MgInGe [P-62m] by r2SCAN -> stiffness coefficient c11 82.1 GPa, stiffness coefficient c12 52.1 GPa, stiffness coefficient c13 34.5 GPa, stiffness coefficient c33 86.9 GPa, stiffness coefficient c44 18.1 GPa
orthorhombic La4Ag3Zn [Pmm2, #25] by r2SCAN -> stiffness coefficient c11 54.0 GPa, stiffness coefficient c12 36.1 GPa, stiffness coefficient c13 44.0 GPa, stiffness coefficient c22 70.4 GPa, stiffness coefficient c23 47.2 GPa, stiffness coefficient c33 65.7 GPa
tetragonal Ti4TaC5 [I4/m, #87] by r2SCAN -> stiffness coefficient c11 566 GPa, stiffness coefficient c12 137 GPa, stiffness coefficient c13 132 GPa, stiffness coefficient c33 579 GPa, stiffness coefficient c44 206 GPa, stiffness coefficient c66 210 GPa
orthorhombic ScPO4 [Cmcm, #63] by r2SCAN -> stiffness coefficient c44 81.8 GPa, stiffness coefficient c55 84.6 GPa, stiffness coefficient c66 47.1 GPa
NaYNiWO6 [P21] by r2SCAN+U -> stiffness coefficient c44 74.3 GPa, stiffness coefficient c55 70.4 GPa, stiffness coefficient c66 78.3 GPa, stiffness coefficient c15 4.8 GPa, stiffness coefficient c25 -2.4 GPa, stiffness coefficient c35 11.5 GPa
Mn3CrS6 [R-3] by r2SCAN -> stiffness coefficient c11 112 GPa, stiffness coefficient c12 48.0 GPa, stiffness coefficient c13 36.7 GPa, stiffness coefficient c33 94.8 GPa, stiffness coefficient c44 23.8 GPa, stiffness coefficient c14 -0.7 GPa
La3Ga4Al7 [C2/m] by r2SCAN -> stiffness coefficient c46 -3.0 GPa
orthorhombic Zr3PdPt2Ga2Al [Amm2, #38] by r2SCAN -> stiffness coefficient c11 204 GPa, stiffness coefficient c12 130 GPa, stiffness coefficient c13 134 GPa, stiffness coefficient c22 262 GPa, stiffness coefficient c23 102 GPa, stiffness coefficient c33 259 GPa
Pd4Cu5B [C2/m] by r2SCAN -> stiffness coefficient c11 237 GPa, stiffness coefficient c12 151 GPa, stiffness coefficient c13 120 GPa, stiffness coefficient c22 171 GPa, stiffness coefficient c23 160 GPa, stiffness coefficient c33 236 GPa
tetragonal ordered MgTe0.25Se0.5S0.25 [P-4m2, #115] by r2SCAN+rVV10 -> stiffness coefficient c11 78.1 GPa, stiffness coefficient c12 29.5 GPa, stiffness coefficient c13 43.5 GPa, stiffness coefficient c33 56.2 GPa, stiffness coefficient c44 23.4 GPa, stiffness coefficient c66 11.5 GPa
orthorhombic Cu2Zn [Cmmm, #65] by r2SCAN -> stiffness coefficient c11 170 GPa, stiffness coefficient c12 127 GPa, stiffness coefficient c13 131 GPa, stiffness coefficient c22 171 GPa, stiffness coefficient c23 130 GPa, stiffness coefficient c33 168 GPa
monoclinic AuPS2 [Pm, #6] by r2SCAN+rVV10 and r2SCAN -> stiffness coefficient c46 -1.8 GPa
triclinic Sr2MnAlS5 [P1, #1] by r2SCAN -> stiffness coefficient c24 0.0 GPa, stiffness coefficient c25 4.2 GPa, stiffness coefficient c26 0.0 GPa, stiffness coefficient c34 0.0 GPa, stiffness coefficient c35 -1.5 GPa, stiffness coefficient c36 0.0 GPa
monoclinic C5H4O2N2 [P21/m, #11] by r2SCAN+rVV10 -> stiffness coefficient c46 0.1 GPa
1T-TiSeS by r2SCAN+rVV10 -> stiffness coefficient c11 132 GPa, stiffness coefficient c12 29.1 GPa, stiffness coefficient c13 11.2 GPa, stiffness coefficient c33 41.5 GPa, stiffness coefficient c44 13.0 GPa, stiffness coefficient c14 -3.5 GPa
triclinic BaPd(IO3)4 [P1, #1] by r2SCAN -> stiffness coefficient c45 0.1 GPa, stiffness coefficient c46 0.0 GPa, stiffness coefficient c56 0.4 GPa
triclinic C3H16Cd2N2O14S3 [P-1, #2] by r2SCAN+rVV10 -> stiffness coefficient c44 14.3 GPa, stiffness coefficient c55 12.9 GPa, stiffness coefficient c66 23.2 GPa, stiffness coefficient c14 4.1 GPa, stiffness coefficient c15 -0.1 GPa, stiffness coefficient c16 9.3 GPa
orthorhombic BiVO4 [Pnna, #52] by r2SCAN (remark: elastically unstable) -> stiffness coefficient c11 104 GPa, stiffness coefficient c12 44.5 GPa, stiffness coefficient c13 31.8 GPa, stiffness coefficient c22 168 GPa, stiffness coefficient c23 79.8 GPa, stiffness coefficient c33 115 GPa
hexagonal Ti5Sn3O [P63/mcm, #193] by r2SCAN -> stiffness coefficient c11 224 GPa, stiffness coefficient c12 92.8 GPa, stiffness coefficient c13 72.6 GPa, stiffness coefficient c33 241 GPa, stiffness coefficient c44 66.7 GPa
Cd2(OH)3Cl [Pnma] by r2SCAN -> stiffness coefficient c44 22.8 GPa, stiffness coefficient c55 15.8 GPa, stiffness coefficient c66 10.4 GPa
monoclinic CaMoF5 [C2/c, #15] by r2SCAN+U -> stiffness coefficient c44 26.1 GPa, stiffness coefficient c55 56.4 GPa, stiffness coefficient c66 10.8 GPa, stiffness coefficient c15 61.4 GPa, stiffness coefficient c25 -20.6 GPa, stiffness coefficient c35 -20.7 GPa
triclinic Na2HP3O9 [P-1, #2] by r2SCAN -> stiffness coefficient c45 -0.9 GPa, stiffness coefficient c46 -0.1 GPa, stiffness coefficient c56 0.8 GPa
monoclinic Sr3Au2Ga4 [C2/m, #12] by r2SCAN -> stiffness coefficient c11 79.8 GPa, stiffness coefficient c12 41.7 GPa, stiffness coefficient c13 28.9 GPa, stiffness coefficient c22 100 GPa, stiffness coefficient c23 41.4 GPa, stiffness coefficient c33 84.6 GPa
CuZn3W4O16 [P2] by r2SCAN (remark: elastically unstable) -> stiffness coefficient c46 -29.2 GPa
monoclinic ordered SnTe0.2S0.8 [C2/m, #12] by r2SCAN+rVV10 -> stiffness coefficient c44 26.8 GPa, stiffness coefficient c55 33.7 GPa, stiffness coefficient c66 52.8 GPa, stiffness coefficient c15 -8.8 GPa, stiffness coefficient c25 -14.3 GPa, stiffness coefficient c35 15.4 GPa
orthorhombic Ba2InCrTe5 [Cmc21, #36] by r2SCAN+rVV10 -> stiffness coefficient c44 15.2 GPa, stiffness coefficient c55 26.3 GPa, stiffness coefficient c66 17.1 GPa
monoclinic Fe2NbS3 [P21/m, #11] by r2SCAN+rVV10 -> stiffness coefficient c44 48.8 GPa, stiffness coefficient c55 27.2 GPa, stiffness coefficient c66 23.0 GPa, stiffness coefficient c15 11.7 GPa, stiffness coefficient c25 8.7 GPa, stiffness coefficient c35 33.0 GPa
Ca5Au4Ga [P4/mmm] by r2SCAN -> stiffness coefficient c11 82.3 GPa, stiffness coefficient c12 37.7 GPa, stiffness coefficient c13 39.3 GPa, stiffness coefficient c33 76.6 GPa, stiffness coefficient c44 27.8 GPa, stiffness coefficient c66 28.2 GPa
monoclinic AgBSe2 [C2/c, #15] by r2SCAN+rVV10 -> stiffness coefficient c46 0.6 GPa
Sr3Fe3N5 [P-1] by r2SCAN -> stiffness coefficient c45 -0.2 GPa, stiffness coefficient c46 -11.3 GPa, stiffness coefficient c56 -9.2 GPa
orthorhombic MgPd6Ga [Cmmm, #65] by r2SCAN -> stiffness coefficient c11 182 GPa, stiffness coefficient c12 140 GPa, stiffness coefficient c13 151 GPa, stiffness coefficient c22 186 GPa, stiffness coefficient c23 126 GPa, stiffness coefficient c33 196 GPa
monoclinic TaSbO5 [C2/c, #15] by r2SCAN -> stiffness coefficient c44 86.3 GPa, stiffness coefficient c55 179 GPa, stiffness coefficient c66 73.6 GPa, stiffness coefficient c15 177 GPa, stiffness coefficient c25 -54.5 GPa, stiffness coefficient c35 -13.7 GPa